{"compound": "Zr5TiN", "space_group": "Cm", "method": "BEEF-vdW", "cell volume V [Å³]": 277.8, "number of formula units Z": 2, "volume per atom [Å³]": 19.84}
{"compound": "F3 Mg3 N1", "space_group": "Pm3̄m, No. 221", "method": "r2SCAN", "volume of the conventional unit cell [Å³]": 74.90, "number of atoms in the cell": 7}
{"compound": "Rb2ZnSe2", "space_group": "Ibam", "method": "r2SCAN0+SOC", "unit cell volume (20 atoms) [Å³]": 642.6}
{"compound": "Ca2 Ni17", "space_group": "R3̄m, No. 166", "method": "r2SCAN", "volume of the unit cell (hexagonal axes) [Å³]": 704.5, "number of formula units Z": 3, "volume per atom [Å³]": 12.36}
{"compound": "I4 In2 Se1", "space_group": "I4/mmm, No. 139", "method": "PET-OMat-S (machine-learned potential)", "volume of the unit cell (Z = 2) [Å³]": 600.8}
{"compound": "Sc1 Se3 Si1", "space_group": "R3̄, No. 148", "method": "MACE-MPA-0+D3(BJ) (machine-learned potential)", "cell volume V (hexagonal axes, Z = 6) [Å³]": 703.0}
{"compound": "Hg4 S1 Te4 Zn1", "space_group": "Imm2, No. 44", "method": "r2SCAN", "unit cell volume [Å³]": 639.2, "number of formula units Z": 2}
{"compound": "SnGeSi6", "space_group": "Pmm2", "method": "SevenNet-0 (machine-learned potential)", "unit-cell volume [Å³]": 177.4, "number of formula units Z": 1}
{"compound": "Nb1 Zr1", "space_group": "P2₁/m, No. 11", "method": "PET-OMat-S (machine-learned potential)", "conventional cell volume (Z = 2) [Å³]": 82.15}
{"compound": "Al2 Ir2 Mg1 Ni1 Ti2", "space_group": "P4̄m2, No. 115", "method": "r2SCAN", "unit cell volume (8 atoms) [Å³]": 114.4, "volume per atom [Å³]": 14.30}
{"compound": "La1 O6 Ta1 Ti1", "space_group": "P3̄1c, No. 163", "method": "PET-OMAD-S (machine-learned potential)", "cell volume [Å³]": 243.8, "number of atoms in the cell": 18, "volume per atom [Å³]": 13.55}
{"compound": "Ag1 Rh1 Y1 Zn1", "space_group": "F4̄3m, No. 216", "method": "r2SCAN+D3(BJ)", "unit cell volume [Å³]": 282.0, "number of formula units Z": 4}
{"compound": "As6 Ga5 In1", "space_group": "P31m, No. 157", "method": "GFN1-xTB (tight binding)", "conventional cell volume [Å³]": 289.5, "number of atoms in the cell": 12}
{"compound": "In15GeIrSi7O40", "space_group": "P1", "method": "r2SCANh", "conventional cell volume (64 atoms) [Å³]": 905.0}
{"compound": "CuAu-type InGaP₂", "method": "HSE06", "conventional cell volume [Å³]": 91.68, "number of atoms in the cell": 4}
{"compound": "NaCl-type ThGe", "method": "r2SCAN", "unit-cell volume [Å³]": 226.2, "number of atoms in the cell": 8}
{"compound": "ZnAl2O4", "space_group": "Cmcm", "method": "HISS", "unit cell volume [Å³]": 238.2, "number of atoms in the cell": 28, "volume per atom [Å³]": 8.507}
{"compound": "Al1 Ga2 In1 Sb4", "space_group": "P3m1, No. 156", "method": "MACE-MPA-0 (machine-learned potential)", "volume of the conventional unit cell [Å³]": 250.3, "number of formula units Z": 1}
{"compound": "Co1 Fe3 Y2", "space_group": "R3̄m, No. 166", "method": "r2SCAN", "unit cell volume (hexagonal axes) [Å³]": 295.7, "number of formula units Z": 3, "volume per atom [Å³]": 16.43}
{"compound": "Sn2Sb2Te5", "space_group": "R3m", "method": "rev-vdW-DF2", "cell volume V (hexagonal axes, 27 atoms) [Å³]": 898.7}
{"compound": "Mg1 Mo1 Pd6", "space_group": "P4/mmm, No. 123", "method": "r2SCAN", "volume of the conventional unit cell (Z = 1) [Å³]": 120.0, "volume per atom [Å³]": 15.00}
{"compound": "Li2Cu5S5", "space_group": "R3m", "method": "r2SCAN", "conventional cell volume (hexagonal axes) [Å³]": 565.2, "number of atoms in the cell": 36}
{"compound": "zinc blende ZnS", "space_group": "F4̄3m, No. 216", "method": "rVV10", "cell volume V (8 atoms) [Å³]": 162.6, "volume per atom [Å³]": 20.32}
{"compound": "Fe2 Rh1 Ta1", "space_group": "I4/mmm, No. 139", "method": "BEEF-vdW", "unit-cell volume (Z = 2) [Å³]": 112.6}